DFT results

compound, symmetry, system, functional, result
L10 TiAl, -, at 8 GPa, r2SCAN, basal-plane ρλ 8.117 10⁻¹⁶ Ω m²; ρ × λ parallel to the c axis 10.22 10⁻¹⁶ Ω m²
hexagonal TbHgPb, P-62m, -, r2SCAN, crystal density 11.68 g cm⁻³; decomposition energy (negative if stable) 145 meV/atom; density of states at the Fermi level 0.71 per eV per atom
Li2Si5O11, Aem2, -, r²SCAN+rVV10, minimum optical phonon frequency at q = 0 53 cm^-1; highest zone-centre phonon wavenumber with the longitudinal-optical (LO) correction 1283 cm^-1
rhombohedral SrSn3S4, R3m, -, r2SCAN, volume 27.4 A^3/atom
monoclinic ThTiGeO6, Cm, -, r²SCAN+rVV10, formation energy per atom -3.12 eV per atom
tetragonal Ti2Co, I4/mcm, -, PBEsol, net spin moment 0.00 μB per atom
4H-SiC, -, (0001) plane strained biaxially by +1.6%, GFN1-xTB (tight binding), strain-induced change in total energy 8.616 meV/atom; mean in-plane stress σ_∥ (positive = tensile) 7.438 GPa
CaPt2Ga7, I4/mmm, -, r2SCAN, volume 18.3 A^3/atom